DFT results

Crystal  Space group  Case  Theory  Remark  Result
tetragonal Bi2 Sb1 Y4  I-42d, no. 122  -  r2SCAN+rVV10  -  n(Y 4d) per atom summed over filled states 2.1; EF-referenced center of mass of the occupied Y 4d partial DOS -2.37 eV; n(Bi 6s) per atom summed over filled states 1.6; EF-referenced center of mass of the occupied Bi 6s partial DOS -11.54 eV; n(Bi 6p) per atom summed over filled states 3.8; EF-referenced center of mass of the occupied Bi 6p partial DOS -3.07 eV
trigonal Mo2 S3 Se1  P3m1, no. 156  -  r²SCAN  -  ordinary refractive index 3.891; refractive index for polarisation parallel to the c-axis 2.462
tetragonal Cu4 Ni2 Y1  I4/mmm, no. 139  -  r²SCAN  -  unscreened Drude plasma energy 4.13 eV; minimum Drude plasma frequency over polarization directions 3.12 eV; energy of the lowest-lying plasmon 10.97 eV; LSPR quality factor −ε′/ε″ (λ = 633 nm) 0.30; total solar absorptance of an opaque surface 36 %; luminous transmittance of a 10 nm thick film 27 %
orthorhombic Mg4 Pd4 Sr3  Immm, no. 71  -  r²SCAN  -  elastic stiffness constant C11 76.7 GPa; elastic stiffness constant C12 46.4 GPa; elastic stiffness constant C13 34.9 GPa; elastic stiffness constant C22 73.8 GPa; elastic stiffness constant C23 31.8 GPa; elastic stiffness constant C33 85.3 GPa
triclinic Br2 Cl4 Li2 Re1  P-1, no. 2  -  rVV10  not the ground state  incompressibility 19 GPa
rock salt zirconium monoarsenide  -  spin-orbit: if heavy  isotropic Eliashberg theory in r2SCAN  -  superconducting Tc within the isotropic approximation to Eliashberg theory 7.1 K
cubic Cs2 F6 Pb1 Tl1  Fm-3m, no. 225  -  r2SCAN+rVV10  -  shear modulus 18 GPa; Young's modulus E 49 GPa
Rb2LiIrCl6  I4/m  -  optB88-vdW  -  computed minimum direct band gap 1.447 eV
HfAuIn  F-43m  -  r²SCAN  -  ΔHf -0.51 eV per atom
orthorhombic Hg4 Se1 Te3  Pmn2_1, no. 31  -  HSE06+SOC  -  intrinsic c-axis conductivity per unit relaxation time (σc/τ) at T = 300 K 0.36 ×10¹⁸ per Ω m s; intrinsic c-axis conductivity per unit relaxation time (σc/τ) at T = 600 K 1.2 ×10¹⁸ per Ω m s; intrinsic c-axis conductivity per unit relaxation time (σc/τ) at T = 900 K 2.4 ×10¹⁸ per Ω m s
Rb3MnIn3Br8  R-3m  -  r2SCAN+U+rVV10  -  Mn local moment 4.60 μB
Ca2SnP  Cmcm  -  r2SCAN+rVV10  -  interband contribution to ε2 at 0.5 eV 6.1; interband contribution to ε2 at 0.75 eV 9.0; interband contribution to ε2 at 1 eV 11; interband contribution to ε2 at 1.25 eV 11; interband contribution to ε2 at 1.5 eV 11; interband contribution to ε2 at 2 eV 15
hexagonal Ga1 P2 Zr6  P-62m, no. 189  -  r²SCAN  -  real permittivity ε′ at 633 nm -6.8; imaginary part of the dielectric constant at a wavelength of 633 nm 28
tetragonal Ru1 Si4 Zn1  I4/mcm, no. 140  -  r²SCAN  -  intraband plasma frequency 2.10 eV; rms band velocity at the Fermi level 6.13 ×10⁵ m/s; bulk resistivity × electron mean free path 70.7 ×10⁻¹⁶ Ω m²; lowest Drude plasma frequency 1.48 eV; maximum plasma frequency 2.97 eV; resistivity × MFP along the best axis 38.1 ×10⁻¹⁶ Ω m²
tetragonal Fe1 Pt1 Sb2 Ti2  I-42d, no. 122  -  r²SCAN  -  maximum thickness-shear electromechanical coupling coefficient k² 12.4 %; thin-film piezo coefficient e31f (max.) 2.25 C/m2; maximum thin-film energy harvesting figure of merit 16.1 GPa
tetragonal Al2 Ba1 Zn2  P4/mmm, no. 123  -  GGA-PBEsol  -  lowest optical phonon frequency at Γ (imaginary shown as negative) 117.8 cm^-1; ab-plane electron-phonon resistivity at 300 K 19.31 micro-ohm cm; c-axis electron-phonon resistivity at 300 K 27.58 micro-ohm cm; total EPC strength λ 0.460; electron MFP at 300 K 7.520 nm
trigonal WSeS (tungsten sulfoselenide)  P-3m1, no. 164  hole-type charge carriers  r2SCAN+SOC  The undoped crystal's own electrons and holes change the coefficient by 10 μV/K or more up to 10¹⁸ per cm³ at 900 K, and the second set's often at heavier doping and lower temperature too. Those values hang on the gap, and on giving electrons and holes the same relaxation time. r2SCAN usually makes a gap too narrow. HSE06 gives these bands a gap of 1.33 eV  Seebeck coefficient α for a doping density of 1e+18/cm³ at 300 K 464 μV K⁻¹; Seebeck coefficient α for a doping density of 1e+19/cm³ at 300 K 270 μV K⁻¹; Seebeck coefficient α for a doping density of 1e+20/cm³ at 300 K 103 μV K⁻¹; Seebeck coefficient α for a doping density of 1e+21/cm³ at 300 K 35 μV K⁻¹
La4Si2O7S3  I41/amd  S vacancy, site 4a at 0 0.75 0.12, in the growth that favours it most  r2SCAN with HSE06 band edges  further charges may be stable  formation energy at the VBM for charge state +2 -3.78 eV; formation energy at the VBM for charge state +1 -1.28 eV; formation energy at the VBM for charge state 0 2.03 eV
monoclinic Cu2SiS3  -  -  vdW-DF3-opt1  -  cell volume per atom 17.2 Å³/atom
orthorhombic Y2GeO5 (yttrium oxyorthogermanate)  Pnma, no. 62  electrons as charge carriers  HSE06+SOC  -  Seebeck coefficient α for a doping density of 1e+18/cm³ at 900 K -540 μV K⁻¹; Seebeck coefficient α for a doping density of 1e+19/cm³ at 900 K -343 μV K⁻¹; Seebeck coefficient α for a doping density of 1e+20/cm³ at 900 K -161 μV K⁻¹
NiAu4In  P4/mmm  -  LDA  -  ΔHf -0.01 eV per atom
Pt3Sn(111) on SnO2-ended BaSnO3(001) (cubic perovskite structure)  -  -  r2SCAN+rVV10  this method failed a lab check: a work of adhesion's change between two substrates  interface separation energy 1.64 J/m2; work of adhesion Wad (at most 2γ_metal) 1.64 J/m2; equilibrium wetting angle θeq 92.4 °
orthorhombic Au1 In1 Pt2  Pmmm, no. 47  -  r²SCAN  -  density of states at the Fermi level with spin-orbit coupling 0.25 per eV per atom
monoclinic PrH3 (praseodymium trihydride)  C2/m, no. 12  -  GGA-PBEsol  -  shear modulus 49 GPa; Young's modulus E 125 GPa
monoclinic Si4 Ti1 V1 Zr2  Pm, no. 6  -  r²SCAN  -  cell volume per atom 15.9 Å³/atom
trigonal Ba3 Se2 Te1  P-3m1, no. 164  -  r2SCAN+rVV10  -  square root of the per-axis mean-square displacement (MSD) of Ba at 298 K 0.104 angstrom; square root of the per-axis mean-square displacement (MSD) of Te at 298 K 0.107 angstrom; square root of the per-axis mean-square displacement (MSD) of Se at 298 K 0.107 angstrom
monoclinic Bi2 Co1 O5  C2/c, no. 15  -  r2SCAN+U  -  hole effective mass mh* at 9° from the (100) normal 0.61 mₑ; hole mass along the b-axis 13 mₑ; valence-band hole effective mass at an angle of 9° to c 24 mₑ
CrSiSe3  R-3  -  r2SCAN+rVV10  -  elastic stiffness constant C11 133 GPa; elastic stiffness constant C12 32.1 GPa; elastic stiffness constant C13 11.8 GPa; elastic stiffness constant C33 34.2 GPa; elastic stiffness constant C44 8.5 GPa; elastic stiffness constant C14 0.0 GPa
triclinic Pd1 Se3 Te1  P-1, no. 2  -  r2SCAN+rVV10  -  elastic stiffness constant C44 21.8 GPa; elastic stiffness constant C55 7.9 GPa; elastic stiffness constant C66 4.8 GPa; elastic stiffness constant C14 0.3 GPa; elastic stiffness constant C15 -0.7 GPa; elastic stiffness constant C16 -2.6 GPa
orthorhombic Ag2 S2 Sn1 Te1  Imm2, no. 44  Fe-for-Sn substitution  r2SCAN+rVV10 with HSE06 band edges  further charges may be stable  (+1/−1) CTL above the VBM 0.12 eV; (+1/−1) CTL below the CBM 0.82 eV
(010)-oriented orthorhombic Hg4 S3 Se1 surface  Pmn2_1, no. 31  top layer Hg2SeS, then Hg2S2  r2SCAN+rVV10  -  γ_surf 0.31 J/m2
rhombohedral Cd2 Na1 P3 Zn2  R-3m, no. 166  T = 300 K  r²SCAN  -  lattice thermal conductivity 3.1 W/(m·K); phonon thermal conductivity of the isotopically pure crystal 3.2 W/(m·K); polycrystalline lattice thermal conductivity (100 nm grain size) 2.4 W/(m·K); thermal diffusivity of the lattice 1.7 mm²/s; ρc_v 1.85 MJ/(m³ K); Cv-weighted anharmonic phonon linewidth as % of frequency 3.6